cobalt aluminum boride Co2AlB2 [Cmmm] by r²SCAN -> mean Bader basin volume (Co) 11.6 Å³, mean Bader basin volume (Al) 6.0 Å³, mean Bader basin volume (B) 7.5 Å³
thallium copper hafnium telluride TlCuHfTe3 [Pnma] by phonons at Γ and the response to a field (r2SCAN+rVV10) -> static permittivity, as AMSET was given it 25.6, polar phonon's effective energy 13 meV